Simulation summary

Within HSE06, Mg on the Al site (Mg(Al)) in melt-quenched amorphous AlN (site-to-site average) (remark: this method missed its lab check in oxides; a learned potential made the glass; only 1 of 6 sites gave a value) is found to have an E_t − E_V, vertical transition -1 → 0 of -0.05 eV and an E_C − E_t, vertical transition -1 → 0 of 3.52 eV.
Within HSE06, F on the O site (F(O)) in melt-quenched amorphous Ga2O3 (site-to-site average) (remark: this method missed its lab check; a learned potential made the glass; only 2 of 6 sites gave a value) is found to have an E_t − E_V, vertical transition 0 → +1 of 2.14 eV and an E_C − E_t, vertical transition 0 → +1 of 1.68 eV.
Within HSE06, an O self-interstitial (O(i)) in melt-quenched amorphous Si4N2O5 (site-to-site average) (remark: this method missed its lab check in oxides; a learned potential made the glass; HSE06 spreads holes too much in silica) is found to have an E_t − E_V, vertical transition -1 → -2 of 4.87 eV and an E_C − E_t, vertical transition -1 → -2 of 0.56 eV.
Within HSE06, interstitial Cu in amorphous Sc2O3 (mean over sites) (remark: this method missed its lab check; a learned potential made the glass) is found to have an E_t − E_V, vertical transition +3 → +2 of 1.91 eV, an E_C − E_t, vertical transition +3 → +2 of 3.58 eV, an E_t − E_V, vertical transition +2 → +1 of 3.77 eV, an E_C − E_t, vertical transition +2 → +1 of 1.72 eV, an E_t − E_V, vertical transition +1 → +2 of 0.64 eV and an E_C − E_t, vertical transition +1 → +2 of 4.85 eV.
Within HSE06, C on the Al site (C(Al)) in melt-quenched amorphous Al2O3 (site-to-site average) (remark: this method missed its lab check; a learned potential made the glass) is found to have an E_t − E_V, vertical transition 0 → +1 of 1.20 eV, an E_C − E_t, vertical transition 0 → +1 of 4.30 eV, an E_t − E_V, vertical transition 0 → -1 of 5.66 eV and an E_C − E_t, vertical transition 0 → -1 of -0.24 eV.
The Br interstitial (Br(i)) in melt-quenched amorphous HfO2 (site-to-site average) was studied in HSE06 (remark: this method missed its lab check; a learned potential made the glass), where its E_t − E_V, vertical transition +1 → 0 equals 5.13 eV, its E_C − E_t, vertical transition +1 → 0 equals 0.46 eV, its E_t − E_V, vertical transition 0 → +1 equals 0.26 eV, its E_C − E_t, vertical transition 0 → +1 equals 5.30 eV, its E_t − E_V, vertical transition 0 → -1 equals 3.18 eV and its E_C − E_t, vertical transition 0 → -1 equals 2.43 eV.
Within HSE06, S on the N site (S(N)) in melt-quenched amorphous Si2N2O (site-to-site average) (remark: this method missed its lab check in oxides; a learned potential made the glass; only 1 of 6 sites gave a value) is found to have an E_t − E_V, vertical transition +2 → +1 of 1.15 eV and an E_C − E_t, vertical transition +2 → +1 of 3.63 eV.